DFT results

| formula | space group | functional | remark | result |
|---|---|---|---|---|
| Mn₂VH₆ | Immm | DFT-r2SCAN | - | magnetic moment 1.29 μB per formula unit |
| FeSc₃C₄ | Immm | DFT-r2SCAN | - | total spin moment 0.50 μB per formula unit |
| Fe₅Ge | P3̄m1 | DFT-PBEsol | - | total spin moment 9.84 μB per formula unit |
| MnAgIn2S4 | I-42m | DFT-HSE06 | another spin order may be lower | total spin moment per formula unit 4.44 μB |
| Ca2Cu6P5 | I4/mmm | r2SCAN+rVV10 | - | total magnetic moment 0.00 μB per formula unit |
| GaNaTe₂ | I4̄2d | r2SCAN+rVV10 | - | net moment 0.00 μB/formula unit |
| AlGaLa | P6₃/mmc | DFT-r2SCAN | - | total spin moment per formula unit 0.00 μB |
| In₂Pb₃Se₆ | C2/m | DFT-r2SCAN | - | total spin moment 0.00 μB per formula unit |
| WLu₆O₁₂ | R3̄ | DFT-r2SCAN | - | magnetic moment per formula unit 0.00 μB |
| murchisite (Cr5S6) | P-31c | DFT-PBEsol | not the ground state | magnetic moment 12.39 μB/formula unit |
| VTiS₄ | P3̄m1 | DFT (LDA) | - | net magnetic moment per f.u. 0.00 μ_B |
| cubic titanium carbide | - | DFT-PBEsol | - | total magnetic moment 0.00 μB/formula unit |